{"formula": "Pb4Al2TaNbO12", "sg": "I4/mmm, No. 139", "xc": "MACE-MPA-0 (machine-learned potential)", "unit cell volume [Å³]": 510.3, "number of formula units Z": 2, "volume per atom [Å³]": 12.76}
{"formula": "Cs2MgCl4", "sg": "I4/mmm", "xc": "r²SCAN", "unit cell volume (Z = 2) [Å³]": 441.7, "volume per atom [Å³]": 31.55}
{"formula": "Pr2ZnTiO6", "sg": "Fm-3m, No. 225", "xc": "PET-OMat-S (machine-learned potential)", "unit cell volume (40 atoms) [Å³]": 492.2}
{"formula": "SrGaSiH", "sg": "P3m1, No. 156", "xc": "r²SCAN", "unit cell volume (4 atoms) [Å³]": 74.92}
{"formula": "tetragonal bismuth chloride oxide", "sg": "P4/nmm, No. 129", "xc": "r²SCAN+D3", "unit cell volume (6 atoms) [Å³]": 111.7, "volume per atom [Å³]": 18.61}
{"formula": "HgZnTe2", "sg": "R3m, No. 160", "xc": "Stillinger-Weber (force field)", "unit cell volume (hexagonal axes) [Å³]": 370.6, "number of formula units Z": 3}
{"formula": "Ge2TeS", "sg": "P4/mmm, No. 123", "xc": "RPBE", "unit cell volume (4 atoms) [Å³]": 98.34}
{"formula": "Ge2Sb2Se5", "sg": "Cm, No. 8", "xc": "r²SCAN", "unit cell volume [Å³]": 480.2, "number of formula units Z": 2, "volume per atom [Å³]": 26.68}
{"formula": "AcSbO4", "sg": "I41/a, No. 88", "xc": "r²SCAN", "unit cell volume (Z = 4) [Å³]": 372.0, "volume per atom [Å³]": 15.50}
{"formula": "Nb2Al", "sg": "I4/mmm, No. 139", "xc": "r²SCAN", "unit cell volume (6 atoms) [Å³]": 104.5}
{"formula": "CaUZr22O24N16", "sg": "Pmm2, No. 25", "xc": "r²SCANh", "unit cell volume (Z = 1) [Å³]": 920.3}
{"formula": "NaMn3O6", "sg": "C2/m, No. 12", "xc": "CHGNet 0.3.0 (machine-learned potential)", "unit cell volume (Z = 2) [Å³]": 261.1}
{"formula": "LaTi2CoIr", "sg": "Cmcm, No. 63", "xc": "PET-OMat-S (machine-learned potential)", "unit cell volume [Å³]": 380.8, "number of formula units Z": 4, "volume per atom [Å³]": 19.04}
{"formula": "Ti3Mo5", "sg": "Im-3m, No. 229", "xc": "PET-OMAD-S (machine-learned potential)", "unit cell volume (Z = 2) [Å³]": 243.7}
{"formula": "SnHgMg2S3Te", "sg": "Imm2, No. 44", "xc": "GGA-PBEsol", "unit cell volume (Z = 4) [Å³]": 732.6}
{"formula": "K8Li8Pb7AlF48", "sg": "P312, No. 149", "xc": "r²SCAN", "unit cell volume (72 atoms) [Å³]": 1156}